When Al on Si's site in NaAlSiO4 in Pca21 (site 4a at 0.22 0.05 0.37) is calculated with r2SCAN with HSE06 band edges, the number of singly occupied orbitals in the 0 charge state is 1 and the number of singly occupied orbitals in the -1 charge state is 0.00.
We ran r2SCAN + SOC on n-type conduction in barium strontium aluminum arsenide Ba₂SrAl₂As₄ in No. 12 (remark: The undoped crystal's own electrons and holes change the coefficient by 10 μV/K or more up to 10¹⁸ per cm³ at 600 K and up to 10¹⁹ at 900 K, and the second set's often at heavier doping and lower temperature too. Those values hang on the gap, and on giving electrons and holes the same relaxation time. r2SCAN usually makes a gap too narrow. HSE06 gives these bands a gap of 0.76 eV) and found that its (S²σ/τ)_max at T = 300 K subject to abs(S) ≥ 100 μV/K is 4.4 ×10¹⁰ W/(m K² s) and its (S²σ/τ)_max at T = 600 K subject to abs(S) ≥ 100 μV/K is 15 ×10¹⁰ W/(m K² s).
When intermetallic YZrNi₄Al₂ in No. 187 (keeping the ScZrNi₄Al₂ lattice) is calculated with GGA-PBEsol, the intrinsic resistivity at 300 K is 20.9 μΩ·cm.
When B₂InO₆Sc in No. 148 is calculated with AFQMC on the volume (with the RPA's size correction), the bulk modulus K calculated with AFQMC is 177.7 GPa, the V_AFQMC is 10.16 Å3/atom and the volume correction ΔV/V from AFQMC is -0.9 %.
When ScNbFe2 in P4/mmm is calculated with r2SCAN meta-GGA, the volume is 14.9 Å3/atom.
When intermetallic Y₂TaIr₃ in No. 194 is calculated with r2SCAN meta-GGA, the computed band gap Eg is 0.00 eV.
When n-type conduction in MgPSSe₂ in No. 12 is calculated with r2SCAN + SOC, the Seebeck coefficient S at T = 300 K and doping concentration 1e+18 cm⁻³ is -588 uV/K, the Seebeck coefficient S at T = 300 K and doping concentration 1e+19 cm⁻³ is -391 uV/K, the Seebeck coefficient S at T = 300 K and doping concentration 1e+20 cm⁻³ is -201 uV/K and the Seebeck coefficient S at T = 300 K and doping concentration 1e+21 cm⁻³ is -56 uV/K.
When intermetallic Y₃Cu₄Al₂ in No. 12 is calculated with r2SCAN meta-GGA, the absorptive part of the interband relative permittivity at 0.5 eV is 66, the absorptive part of the interband relative permittivity at 0.75 eV is 57, the absorptive part of the interband relative permittivity at 1 eV is 44, the absorptive part of the interband relative permittivity at 1.25 eV is 33, the absorptive part of the interband relative permittivity at 1.5 eV is 23 and the absorptive part of the interband relative permittivity at 2 eV is 11.
When amorphous Si76N24 at 2.615 g/cm³ is calculated with r2SCAN with HSE06's shift (remark: a learned potential made the glass; this method failed a lab check: refractive index), the n(633 nm) is 3.532.
We ran GGA-PBEsol on Nb2Mn3Pd in P63/mmc and found that its ΔEf is -0.19 eV/atom.
When Cl₉NW₂ in No. 14 is calculated with r2SCAN+rVV10, the nearest-neighbour bond length d(W–N) is 1.73 angstrom and the nearest-neighbour bond length d(W–Cl) is 2.27 angstrom.
When CdSb2 in I4122 (+1.5% biaxial strain in the (110) plane, other dimensions held) is calculated with MACE-MPA-0 (machine-learned potential), the E_strain is 3.072 meV atom⁻¹ and the direction-averaged in-plane stress σip (positive for tension) is 0.921 GPa.
We ran r2SCAN+U on Na3V(BO3)(PO4) in P21/m and found that its conduction-band density-of-states effective mass is 13 m₀, its CB effective density of states at 300 K is 1.2e+21 cm^-3, its energy distance to the next-lowest conduction band with the same spin orientation is 0.00 eV, its spin splitting between the conduction band edges is 1.21 eV, its mh* is 10 m₀ and its density of states effective mass of holes is 7.4 m₀.
We ran r2SCAN meta-GGA on potassium lanthanum tetraphosphate (KLaP₄O₁₂) in No. 4 and found that its bulk/shear modulus ratio is 1.36, its longitudinal sound velocity vL is 5.19 km s⁻¹, its shear wave velocity is 3.16 km s⁻¹, its average speed of sound is 3.49 km s⁻¹, its characteristic Debye temperature Θ is 429 K and its minimum phonon thermal conductivity is 1.1 W/m·K.
We ran r2SCAN meta-GGA on La6PtIn3 in Pnnm and found that its maximum ρλ over the transport axes is 40.5 ×10⁻¹⁶ Ω m².
When intermetallic ScRhIn₄Ga in No. 123 is calculated with r2SCAN meta-GGA, the average Bader charge of Sc is 1.40 e, the average Bader charge of Rh is -1.00 e, the average Bader charge of In is 0.05 e and the average Bader charge of Ga is -0.59 e.
When BaMgZn2 in Pnma is calculated with r2SCAN meta-GGA, the magnitude of the Mg quadrupole coupling constant is 5.92 MHz, the position of the highest-frequency peak in the magnesium NQR spectrum is 1.70 MHz, the Vzz(Zn) is -2.69 ×10²¹ V/m², the quadrupole asymmetry parameter for zinc is 0.23, the magnitude of the Zn quadrupole coupling constant is 7.93 MHz and the position of the highest-frequency peak in the zinc NQR spectrum is 2.36 MHz.
We ran r2SCAN+rVV10 on C₂₀H₂₄Mo₂N₂O₈ in No. 2 and found that its computed band gap Eg is 1.66 eV.
We ran r2SCAN meta-GGA on VNiP in Pnma and found that its ΔEf is -0.83 eV/atom.
We ran HSE06 on a learned potential's paths on diffusion of interstitial Mg in ordered Mg₀.₇₅Cd₀.₂₅Te in No. 215 (ion charge: 2, path: the easiest) and found that its migration energy is 0.76 eV.
When the (010) surface plane of silver manganese chromium selenide Ag₂MnCr₂Se₆ in No. 12 (terminated by CrSe₂ over Ag, from the bulk band edges) is calculated with HSE06 hybrid DFT, the surface ionization energy is 5.30 eV.
We ran r2SCAN + SOC on hole carriers in ordered HfSe₁.₅S₀.₅ in No. 164 (remark: The undoped crystal's own electrons and holes change the coefficient by 10 μV/K or more up to 10¹⁹ per cm³ at 900 K, and the second set's often at heavier doping and lower temperature too. Those values hang on the gap, and on giving electrons and holes the same relaxation time. r2SCAN usually makes a gap too narrow. HSE06 gives these bands a gap of 1.05 eV) and found that its highest power factor normalised by the relaxation time at 300 K is 9.9 ×10¹⁰ W/(m K² s), its highest power factor normalised by the relaxation time at 600 K is 25 ×10¹⁰ W/(m K² s) and its highest power factor normalised by the relaxation time at 900 K is 42 ×10¹⁰ W/(m K² s).
When ordered CdAs₀.₇₅P₁.₂₅ in No. 1 is calculated with HSE06 hybrid DFT, the a-axis length is 5.351 angstrom, the b-axis lattice constant is 5.540 angstrom, the unit cell dimension c is 10.11 angstrom, the density is 4.596 g/cm^3 and the average nearest-neighbor distance is 2.359 angstrom.
When the point defect Y_Sr in intermetallic SrCa₂Cu₂ in No. 127 (sublattice concentration 1/6) is calculated with SevenNet-l3i5 (machine-learned potential), the ΔE_sub is -0.02 eV.